| Crystal | Space group | Theory | Remark | Total magnetic moment [μB/formula unit] |
|---|---|---|---|---|
| LaFeRu | Imma | r2SCAN | - | 0.00 |
| CuAuSiTe3 | Cm | r2SCAN | - | 0.00 |
| intermetallic Fe2CoPt | I4/mmm | vdW-DF2 | - | 7.36 |
| Na3VO4 (sodium vanadium oxide) | C2 | r2SCAN | - | 0.00 |
| CaHSI | Ima2 | r2SCAN+rVV10 | - | 0.00 |
| YRh3As2 (yttrium rhodium arsenide) | C2/m | r2SCAN | - | 0.00 |
| BaCa3Zr4O12 (barium calcium zirconium oxide) | R3 | r2SCAN | - | 0.00 |
| intermetallic Fe2CoPt2Ni | P4mm | PBEsol | another spin order may be lower | 8.80 |
| InVO4 (indium vanadium oxide) | P21/m | r2SCAN+U | - | 0.00 |
| BaSc2F8 | C2/m | r2SCAN | - | 0.00 |
| Rb3OCl | R-3c | r2SCAN | - | 0.00 |
| RbVCl3 (rubidium vanadium chloride) | P63/mmc | HSE03 | not the ground state; doubtful: it relaxed to a cell whose proportions differ from the given one's by over 8% | 3.0 |
| Na4GaVN4 (sodium gallium vanadium nitride) | C2 | r2SCAN | - | 0.00 |
| intermetallic CrFeRh2 | Pmmm | revPBE | doubtful; other calculations of this phase find no net moment | 2.03 |
| Pd6TlTe2 (palladium thallium telluride) | I4mm | r2SCAN+rVV10 | - | 0.00 |
| Pb3TiO5 (lead titanium oxide) | P21 | r2SCAN+rVV10 | - | 0.00 |